Sc3NiZn2 (P-3m1), at 12 GPa
functional: PBEsol+DMFT
largest persistent d-electron local moment in the paramagnet: 0.060 μB
largest equal-time local magnetic moment of any d shell: 1.020 μB
mass enhancement factor: 1.054

SrPbMnCl6 (P-31c)
functional: DFT-HSE06
max. abs. magnetic moment per Mn atom (within atomic spheres): 4.50 μB

Nb4NiPt (P4mm)
functional: vdW-DF3-opt2
mean atomic volume: 16.2 Å3/atom

Rh2(TeO3)3 (P63/m)
functional: DFT-HSE06
calculated E_g (direct): 3.34 eV